DFT-PBEsol run on Zn3MgCa3Sr (space group Fmmm) finished: cell volume = 1669 Å³, number of formula units Z = 8
DFT-r2SCAN run on PtGe2 (space group Cmce) finished: volume of the unit cell = 419.5 Å³, number of atoms in the cell = 24
DFT-r2SCAN run on Ag3TaSSe3 (space group R3m) finished: cell volume V (hexagonal axes) = 710.8 Å³, number of atoms in the cell = 24, volume per atom = 29.62 Å³
DFT-PBEsol run on ordered Ba0.75Sr0.25 (space group C2/m) (remark: doubtful: it relaxed to a cell whose proportions differ from the given one's by over 8%) finished: unit-cell volume = 916.2 Å³, number of atoms in the cell = 16
PBE+D3 run on LaNaO2 (space group R-3m) finished: volume of the conventional unit cell (hexagonal axes, Z = 3) = 194.2 Å³
rev-vdW-DF2 run on 2H-MoTe2 (space group P63/mmc) finished: unit cell volume = 159.0 Å³, number of formula units Z = 2
DFT-PBEsol run on In3Al2P3As2 (space group R3m) finished: unit cell volume (hexagonal axes, 30 atoms) = 730.5 Å³
DFT-PBEsol run on Ga3SbN3As (space group P3m1) finished: unit cell volume (8 atoms) = 116.1 Å³
r2SCAN+D3(BJ)-ATM run on ordered Sn0.5Si0.5O2 (space group Pnc2) finished: conventional cell volume = 116.6 Å³, number of atoms in the cell = 12
DFT-PBEsol run on HfO2 (space group Pca21) finished: unit cell volume (Z = 4) = 130.6 Å³
HSE12 run on Cs3ClBr2 (space group Immm) finished: unit cell volume = 568.5 Å³, number of formula units Z = 2
DFT-r2SCAN run on Pd3Mo (space group P6_3/mmc) finished: unit cell volume (8 atoms) = 118.9 Å³
DFT-PBEsol run on Cd2AgSc (space group Fm-3m) finished: conventional cell volume = 306.0 Å³, number of atoms in the cell = 16
HSE06+D3 run on antifluorite Na2S (space group Fm-3m) finished: volume of the conventional unit cell (Z = 4) = 257.2 Å³, volume per atom = 21.43 Å³
PET-OMat-S+D3(BJ) (machine-learned potential) run on CdBaS2 (space group Pnma) finished: conventional cell volume (16 atoms) = 422.5 Å³, volume per atom = 26.41 Å³
r2SCAN+rVV10 run on TcCl4 (space group P2/c) finished: unit cell volume (10 atoms) = 243.3 Å³
DFT-PBE run on ScAl5N6 (space group P31m) finished: volume of the conventional unit cell = 134.5 Å³, number of atoms in the cell = 12, volume per atom = 11.21 Å³
DFT-HSE06 run on Hf3B2N (space group P-3m1) finished: unit cell volume = 78.80 Å³, number of formula units Z = 1
PET-OMAD-S (machine-learned potential) run on NbTaK2O6 (space group P4/mmm) finished: volume of the conventional unit cell (10 atoms) = 126.7 Å³
DFT-r2SCAN run on Fe4Co3Ir (space group Im-3m) finished: cell volume = 194.4 Å³, number of atoms in the cell = 16
WC run on FeH3 (space group Pm-3m) finished: cell volume = 17.68 Å³, number of formula units Z = 1
DFT (LDA) run on CuPt-type GaInP2 finished: cell volume V (hexagonal axes) = 267.3 Å³, number of formula units Z = 3
r2SCAN+rVV10 run on Ti2NiTe5 (space group P6_3/mmc) finished: unit cell volume (Z = 2) = 393.1 Å³
r2SCAN+U run on V3Ca2O8 (space group C2/m) finished: cell volume V (26 atoms) = 313.0 Å³